First-principles data

ScGa<sub>3</sub>N<sub>4</sub> (Cm) by HSE06 hybrid DFT → calculated minimum vertical gap between the valence and conduction bands 3.44 eV
Cr<sub>6</sub>PdGa<sub>4</sub> (Cmc2<sub>1</sub>) by r2SCAN meta-GGA → bulk modulus B<sub>0</sub> 94 GPa